Simulation summary

AgAuPd₄Sn₂ (P4/nmm)
functional: TPSS
remark: doubtful: it includes the strain energy of another functional's geometry
formation energy from the elements: -0.44 eV/atom

BiSb₃Te₆ (C2/m), ordering with C2/m symmetry, 47% of pairs unlike
functional: PET-OMat-S (machine-learned potential)
maximum phonon frequency at Γ (simulation cell): 139.4 cm^-1
energy relative to the ordered Imm2 structure: 6.096 meV per atom

MnO₄S (Pmn2₁)
functional: r2SCAN+U
valence-band separation E_v1 − E_v2 within the VBM spin channel: 0.00 eV

CsDySe₃Zn (Cmcm)
functional: r2SCAN and r2SCAN+rVV10
static dielectric constant: 10.5

Cu6InAl (P-6m2)
functional: r²SCAN
electron-phonon resistivity at 300 K: 5.0 uOhm cm

cubic O₃PbV (Pm3̄m)
functional: r2SCAN+U
average net Bader charge per Pb atom: 1.48 e
average net Bader charge per V atom: 2.19 e
average net Bader charge per O atom: -1.22 e

AlPd₂V (P4/mmm)
functional: r²SCAN
DOS(E_F): 0.45 per eV per atom

CNTa₂ (Cmc2₁)
functional: PET-OMAD-S (machine-learned potential)
formation energy from the elements: -0.86 eV/atom

Ba7Br2Cl12 (P-6)
functional: r2SCAN+rVV10
mean on-site force constant Φ_ii of Ba: 74 N/m
mean on-site force constant Φ_ii of Br: 17 N/m
mean on-site force constant Φ_ii of Cl: 54 N/m

AuBa₂Bi (Fm3̄m)
functional: r2SCAN+rVV10
calculated spin-orbit-corrected direct band-gap energy: 0.76 eV

rutile-type O₂Zr
functional: r²SCAN
density: 5.302 g cm⁻³
average nearest-neighbor distance ⟨d_NN⟩: 2.105 Å
a-axis length: 4.868 Å
c lattice constant: 3.257 Å
average nearest-neighbor distance around Zr (CN = 6): 2.106 Å
experiment: O2Zr (α, P21/c): density = 5.68 g/cm³

CoFeSi₂Y₂ (001) surface (P4̄m2), outermost layer Y, subsurface Si
functional: r²SCAN
Δz of surface Y (positive away from the slab center): -0.08 Å

Ca₆GaSi₂ (Immm)
functional: r²SCAN
resistivity–mean free path product along the worst axis: 76.1 ×10⁻¹⁶ Ω m²
charge-current spin polarization P_j: -23 %

Pd₃Ru₃V₂ (Pmmm)
functional: r²SCAN
formation energy from the elements: -0.12 eV/atom

GaIn₂P₃ (I4̄m2)
functional: GW (G₀W₀@r2SCAN)
calculated E_g (direct): 1.660 eV

ordered Cs₀.₅K₀.₅MnCl₃ (C2/c)
functional: HSE06
maximum magnitude of the atomic-sphere moment μ(Mn): 4.31 μB

AsBaLi (P6̄m2), Ge dopant on an As site, in the growth regime where the defect forms most readily
functional: r2SCAN+rVV10 with HSE06 band edges
defect formation energy at mid-gap: 0.82 eV

Bi₂La₄SbTe (P2/m)
functional: r2SCAN+rVV10
N(E_F) with SOC: 0.31 per eV per atom

rutile O₂Sn, complex formed by a Ga dopant on a Sn site and a Nb dopant on a Sn site
functional: HSE06
remark: shallow levels aren't counted
most positive stable charge state: 1 e
most negative stable charge state: 0 e

LaY2In9 (P4/mmm)
functional: r²SCAN
ratio of absorption cross-section to particle volume for a small sphere suspended in water at wavelengths of 400 to 700 nm: 14 μm²/μm³
ratio of absorption cross-section to particle volume for a small sphere suspended in water at wavelengths of 700 to 1350 nm: 3.5 μm²/μm³

ordered BeSnAs₁.₅P₀.₅ (C2), missing As atom, Wyckoff position 2a (0, 0.8, 0)
functional: DD-RSH-CAM
transition level ε(+/0) measured from the VBM: 0.66 eV
transition level ε(+/0) measured down from the CBM: 0.72 eV
transition level ε(0/−) measured from the VBM: 0.92 eV
transition level ε(0/−) measured down from the CBM: 0.46 eV

Cs₂F₈Sb (C2/m)
functional: r2SCAN + SOC
MCA constant: 0.0030 MJ/m³
magnetocrystalline energy: 0.0024 meV per magnetic atom

AuCd-type MoPt (001) surface, outermost layer Pt, subsurface Mo
functional: r²SCAN
Δz of surface Pt (positive away from the slab center): -0.15 Å

B₂PdRh₄ (Ima2)
functional: r²SCAN
μ_Pd: 0.03 μB